r2SCAN+rVV10 predicts that orthorhombic YInTe$_3$ in #40 has an average volume of yttrium atoms by Bader partitioning of 16.5 Å³, an average volume of indium atoms by Bader partitioning of 24.2 Å³ and an average volume of tellurium atoms by Bader partitioning of 47.7 Å³.
r2SCAN+rVV10 predicts that monoclinic La$_6$AsS$_5$ in #12 has an average volume of lanthanum atoms by Bader partitioning of 22.7 Å³, an average volume of arsenic atoms by Bader partitioning of 33.2 Å³ and an average volume of sulfur atoms by Bader partitioning of 28.4 Å³.
r²SCAN gives tetragonal V$_2$MnCoIr$_2$Al$_2$ in #115 an average volume of vanadium atoms by Bader partitioning of 9.4 Å³, an average volume of manganese atoms by Bader partitioning of 12.5 Å³, an average volume of cobalt atoms by Bader partitioning of 13.6 Å³, an average volume of iridium atoms by Bader partitioning of 25.0 Å³ and an average volume of aluminum atoms by Bader partitioning of 5.3 Å³.
r²SCAN predicts that tetragonal RhPt$_6$Sb in #123 has an average volume of rhodium atoms by Bader partitioning of 13.7 Å³, an average volume of platinum atoms by Bader partitioning of 16.3 Å³ and an average volume of antimony atoms by Bader partitioning of 14.9 Å³.
r²SCAN gives orthorhombic YPtZn$_3$ in #63 an average volume of yttrium atoms by Bader partitioning of 15.5 Å³, an average volume of platinum atoms by Bader partitioning of 26.3 Å³ and an average volume of zinc atoms by Bader partitioning of 16.0 Å³.
r²SCAN predicts that Y2Rh12Si7 in P-3 has an average volume of yttrium atoms by Bader partitioning of 14.2 Å³, an average volume of rhodium atoms by Bader partitioning of 17.2 Å³ and an average volume of silicon atoms by Bader partitioning of 10.7 Å³.
r²SCAN gives monoclinic ordered Rb$_{0.5}$Li$_{0.5}$OsO$_4$ in #12 an average volume of rubidium atoms by Bader partitioning of 26.1 Å³, an average volume of lithium atoms by Bader partitioning of 3.1 Å³, an average volume of osmium atoms by Bader partitioning of 13.5 Å³ and an average volume of oxygen atoms by Bader partitioning of 17.4 Å³.
r²SCAN predicts that orthorhombic Be$_3$WN$_4$ in #31 has an average volume of beryllium atoms by Bader partitioning of 1.6 Å³, an average volume of tungsten atoms by Bader partitioning of 10.6 Å³ and an average volume of nitrogen atoms by Bader partitioning of 14.0 Å³.